First-principles data

tetragonal Cd4MnSe5 (I-4, tetragonal) by r2SCAN+rVV10 shifted to the HSE06 gap => RI (long-wavelength limit) 2.45, electronic contribution to the dielectric constant 6.00, index of refraction n for 589 nm light 2.71, static electronic birefringence 0.002, optical anisotropy Δn (589 nm) 0.012, direct-transition absorption onset at α = 1 × 10⁴ cm⁻¹ 1.84 eV
trigonal CsRbZrCl6 (P-31c, trigonal) by r2SCAN+rVV10 shifted to the HSE06 gap => RI (long-wavelength limit) 1.67, electronic contribution to the dielectric constant 2.77, index of refraction n for 589 nm light 1.70, static electronic birefringence 0.012, optical anisotropy Δn (589 nm) 0.011, Abbe number Vd 29
orthorhombic CsZnRhF6 (Imma, orthorhombic) by r2SCAN shifted to the HSE06 gap => RI (long-wavelength limit) 1.62, electronic contribution to the dielectric constant 2.61, index of refraction n for 589 nm light 1.64, static electronic birefringence 0.046, optical anisotropy Δn (589 nm) 0.066, Abbe number Vd 30
AgHg2PO4 (Pbam) by r2SCAN shifted to the HSE06 gap => RI (long-wavelength limit) 2.15, electronic contribution to the dielectric constant 4.63, index of refraction n for 589 nm light 2.26, static electronic birefringence 0.210, optical anisotropy Δn (589 nm) 0.263, direct-transition absorption onset at α = 1 × 10⁴ cm⁻¹ 3.17 eV
monoclinic NdEr3S6 (P21/m, monoclinic) by r2SCAN shifted to the HSE06 gap => RI (long-wavelength limit) 2.50, electronic contribution to the dielectric constant 6.23, index of refraction n for 589 nm light 2.67, static electronic birefringence 0.024, optical anisotropy Δn (589 nm) 0.036, direct-transition absorption onset at α = 1 × 10⁴ cm⁻¹ 2.47 eV
orthorhombic Na3NpO4(OH)2 (Fdd2, orthorhombic) by r2SCAN shifted to the HSE06 gap + spin-orbit coupling => RI (long-wavelength limit) 1.76, electronic contribution to the dielectric constant 3.08, index of refraction n for 589 nm light 1.80, static electronic birefringence 0.110, optical anisotropy Δn (589 nm) 0.118, Abbe number Vd 24
monoclinic TmBiCl6 (C2, monoclinic) by r2SCAN+rVV10 shifted to the HSE06 gap => RI (long-wavelength limit) 1.91, electronic contribution to the dielectric constant 3.64, index of refraction n for 589 nm light 1.96, static electronic birefringence 0.063, optical anisotropy Δn (589 nm) 0.070, Abbe number Vd 24
monoclinic KPdCl3 (C2/m, monoclinic) by r2SCAN+rVV10 shifted to the HSE06 gap => RI (long-wavelength limit) 1.79, electronic contribution to the dielectric constant 3.19, index of refraction n for 589 nm light 1.84, static electronic birefringence 0.332, optical anisotropy Δn (589 nm) 0.386, Abbe number Vd 20
tetragonal Li2RaSe2 (I4/mmm, tetragonal) by r2SCAN shifted to the HSE06 gap => RI (long-wavelength limit) 2.23, electronic contribution to the dielectric constant 4.96, index of refraction n for 589 nm light 2.34, static electronic birefringence 0.008, optical anisotropy Δn (589 nm) 0.017, Abbe number Vd 15
monoclinic Tl2MgSn2S6 (C2/m, monoclinic) by r2SCAN+rVV10 shifted to the HSE06 gap => RI (long-wavelength limit) 2.69, electronic contribution to the dielectric constant 7.26, index of refraction n for 589 nm light 3.07, static electronic birefringence 0.230, optical anisotropy Δn (589 nm) 0.558, direct-transition absorption onset at α = 1 × 10⁴ cm⁻¹ 2.19 eV
trigonal FrSc(SeO4)2 (P-3, trigonal) by r2SCAN shifted to the HSE06 gap => RI (long-wavelength limit) 1.66, electronic contribution to the dielectric constant 2.75, index of refraction n for 589 nm light 1.68, static electronic birefringence 0.005, optical anisotropy Δn (589 nm) 0.004, Abbe number Vd 51
trigonal Sr3Al2HfO8 (P-3m1, trigonal) by r2SCAN shifted to the HSE06 gap => RI (long-wavelength limit) 1.81, electronic contribution to the dielectric constant 3.29, index of refraction n for 589 nm light 1.84, static electronic birefringence 0.043, optical anisotropy Δn (589 nm) 0.044, Abbe number Vd 45
monoclinic SrCa2VCl8 (P2/m, monoclinic) by r2SCAN+U+rVV10 shifted to the HSE06 gap => RI (long-wavelength limit) 1.70, electronic contribution to the dielectric constant 2.88, index of refraction n for 589 nm light 1.72, static electronic birefringence 0.023, optical anisotropy Δn (589 nm) 0.024, Abbe number Vd 46
W3Te4Se2 (P3m1) by r2SCAN shifted to the HSE06 gap + spin-orbit coupling => RI (long-wavelength limit) 3.69, electronic contribution to the dielectric constant 13.6, index of refraction n for 589 nm light 4.09, static electronic birefringence 0.810, optical anisotropy Δn (589 nm) 0.829, direct-transition absorption onset at α = 1 × 10⁴ cm⁻¹ 1.20 eV
triclinic Hf2MoO6 (P-1, triclinic) by r2SCAN+U shifted to the HSE06 gap => RI (long-wavelength limit) 2.34, electronic contribution to the dielectric constant 5.48, index of refraction n for 589 nm light 2.60, static electronic birefringence 0.299, optical anisotropy Δn (589 nm) 0.767, direct-transition absorption onset at α = 1 × 10⁴ cm⁻¹ 1.87 eV
triclinic C8H12CuN6O4 (P-1, triclinic) by r2SCAN+rVV10 shifted to the HSE06 gap => RI (long-wavelength limit) 1.69, electronic contribution to the dielectric constant 2.87, index of refraction n for 589 nm light 1.73, static electronic birefringence 0.134, optical anisotropy Δn (589 nm) 0.165, Abbe number Vd 23
triclinic C24H22K2O12P4 (P-1, triclinic) by r2SCAN+rVV10 shifted to the HSE06 gap => RI (long-wavelength limit) 1.80, electronic contribution to the dielectric constant 3.24, index of refraction n for 589 nm light 1.86, static electronic birefringence 0.364, optical anisotropy Δn (589 nm) 0.461, Abbe number Vd 15
cubic Cs2AgBiF6 (Fm-3m, cubic) by r2SCAN shifted to the HSE06 gap + spin-orbit coupling => RI (long-wavelength limit) 1.68, electronic contribution to the dielectric constant 2.81, index of refraction n for 589 nm light 1.71, Abbe number Vd 26, direct-transition absorption onset at α = 1 × 10⁴ cm⁻¹ 4.44 eV, computed blueshift of the absorption onset from the bandgap 0.59 eV
Ca2CdSbP (Cmc21) by r2SCAN+rVV10 shifted to the HSE06 gap => RI (long-wavelength limit) 3.10, electronic contribution to the dielectric constant 9.62, index of refraction n for 589 nm light 3.73, static electronic birefringence 0.154, optical anisotropy Δn (589 nm) 0.364, direct-transition absorption onset at α = 1 × 10⁴ cm⁻¹ 1.74 eV
tetragonal InClF2 (P42/mnm, tetragonal) by r2SCAN shifted to the HSE06 gap => RI (long-wavelength limit) 1.66, electronic contribution to the dielectric constant 2.76, index of refraction n for 589 nm light 1.68, static electronic birefringence 0.058, optical anisotropy Δn (589 nm) 0.062, Abbe number Vd 44
monoclinic K3La2ErSe6 (C2/m, monoclinic) by r2SCAN+rVV10 shifted to the HSE06 gap => RI (long-wavelength limit) 2.25, electronic contribution to the dielectric constant 5.08, index of refraction n for 589 nm light 2.40, static electronic birefringence 0.128, optical anisotropy Δn (589 nm) 0.172, Abbe number Vd 11
monoclinic RhSiTe (P21/c, monoclinic) by r2SCAN shifted to the HSE06 gap => RI (long-wavelength limit) 4.33, electronic contribution to the dielectric constant 18.7, index of refraction n for 589 nm light 4.74, static electronic birefringence 0.545, optical anisotropy Δn (589 nm) 0.623, direct-transition absorption onset at α = 1 × 10⁴ cm⁻¹ 1.21 eV
tetragonal Ga(NO2)(NO3)4 (I-4, tetragonal) by r2SCAN+rVV10 shifted to the HSE06 gap => RI (long-wavelength limit) 1.66, electronic contribution to the dielectric constant 2.76, index of refraction n for 589 nm light 1.69, static electronic birefringence 0.040, optical anisotropy Δn (589 nm) 0.044, Abbe number Vd 35
monoclinic Na2LaBiS4 (P2/m, monoclinic) by r2SCAN+rVV10 shifted to the HSE06 gap => RI (long-wavelength limit) 2.55, electronic contribution to the dielectric constant 6.48, index of refraction n for 589 nm light 2.75, static electronic birefringence 0.185, optical anisotropy Δn (589 nm) 0.251, direct-transition absorption onset at α = 1 × 10⁴ cm⁻¹ 2.97 eV